DFT results

At the r2SCAN level, Ti4Co3Pd (space group R-3m) shows an E_hull of 60 meV per atom, a cohesive energy of the solid of 5.01 eV atom⁻¹, a total density of states (TDOS) at E_F of 0.99 per eV per atom, a band value of the electronic specific heat coefficient of 18.64 mJ/(mol K²) and a crystallographic density D_x of 7.01 g cm⁻³.
According to PBEsol+DMFT, zinc-blende cobalt mononitride (CoN) (-4.5% uniaxial deformation along [110]) has an electronic specific heat coefficient C_el/T of 4.966 mJ/(mol K²).
At the PBEsol+DMFT level, Pd7Hg (space group Fm-3m) shows an electronic specific heat coefficient C_el/T of 32.456 mJ/(mol K²).
According to r²SCAN+rVV10, thallium tetrathiophosphate (Tl3PS4) (space group Pnma) has a C_V at 50 K of 92.0 J/(mol K), a C_V at 100 K of 132.0 J/(mol K), a C_V at 200 K of 167.2 J/(mol K), a C_V at 298 K of 181.6 J/(mol K), a C_V at 600 K of 194.4 J/(mol K) and a C_V at 1000 K of 197.6 J/(mol K).
At the r²SCAN+rVV10, harmonic level, TlAg2GaSe4 (space group I-4) shows a r2SCAN ratio of the top to the bottom of the first phonon gap (1 if gapless) of 1.08, a zero-point energy (ZPE) calculated with r2SCAN of 22.9 meV per atom and a vibrational contribution to the entropy at 298 K using the r²SCAN functional of 356.0 J/(mol K).
At the PBEsol+DMFT level, Mg2Co3In (space group Cmmm) shows an electronic specific heat coefficient C_el/T of 23.802 mJ/(mol K²).
At the r2SCAN level, La2Rh6As3 (space group P-62m) shows an E_hull of 70 meV per atom, a cohesive energy of the solid of 5.28 eV atom⁻¹, a total density of states (TDOS) at E_F of 0.62 per eV per atom, a band value of the electronic specific heat coefficient of 16.2 mJ/(mol K²) and a crystallographic density D_x of 9.34 g cm⁻³.
At the r2SCAN level, V2Ru3Ir (space group P2/m) shows an E_hull of 85 meV per atom, a cohesive energy of the solid of 6.15 eV atom⁻¹, a total density of states (TDOS) at E_F of 0.77 per eV per atom, a band value of the electronic specific heat coefficient of 10.92 mJ/(mol K²), a crystallographic density D_x of 12.22 g cm⁻³ and a ΔH_f (incl. SOC) of -0.256 eV atom⁻¹.
According to PET-MAD, harmonic, on a structure that the potential relaxed and DFT didn't, Zr2TiO6 (space group Pbcn) has a first phononic band gap edge ratio from a machine-learned interatomic potential (upper/lower, 1 when there is no gap) of 1, a MLIP zero-point energy E_ZPE of 69.8 meV per atom and a vibrational entropy at 298 K by a learned potential of 161.1 J/(mol K).
According to r2SCAN, La8NiIr5 (space group I-4) has an E_hull of 12 meV per atom, a cohesive energy of the solid of 5.81 eV atom⁻¹, a total density of states (TDOS) at E_F of 0.52 per eV per atom, a band value of the electronic specific heat coefficient of 17.4 mJ/(mol K²), a crystallographic density D_x of 9.76 g cm⁻³ and a ΔH_f (incl. SOC) of -0.648 eV atom⁻¹.
At the r²SCAN, quasi-harmonic to first order, at constant pressure, with the electrons' part, if any level, CrFe2As6 (space group P2/m) shows a heat capacity at constant pressure at 300 K (r2SCAN) of 210.6 J/(mol K).
At the PBEsol+DMFT level, TiNiGeSi (space group Pmn21) shows an electronic specific heat coefficient C_el/T of 2.704 mJ/(mol K²).
At the PBEsol+DMFT level, Ti3TaTl2C2 (space group P3m1) shows an electronic specific heat coefficient C_el/T of 8.960 mJ/(mol K²).
According to PBEsol+DMFT, Nb2V3Mo2(10-11) surface (space group R-3m) (thickness t = 7.5 Å) has an electronic specific heat coefficient C_el/T of 21.140 mJ/(mol K²).
At the r2SCAN level, Sc2MgGe2 (space group P4/mbm) shows an E_hull of 0.0 meV per atom, a cohesive energy of the solid of 4.27 eV atom⁻¹, a total density of states (TDOS) at E_F of 0.28 per eV per atom, a band value of the electronic specific heat coefficient of 3.35 mJ/(mol K²) and a crystallographic density D_x of 4.47 g cm⁻³.
According to PBEsol, half-Heusler TiRhBi has a frequency of the lowest Γ-point optical mode (negative values denote imaginary frequencies) of 180.3 cm-1, an average high-frequency dielectric constant of 21.80, an average linear CTE at 300 K of 8.164 ×10⁻⁶ K⁻¹, an overall Grueneisen parameter (T = 300 K) of 1.732, an isobaric heat capacity at 300 K of 71.55 J/(mol K) and an entropy at 298.15 K of 103.17 J/(mol K).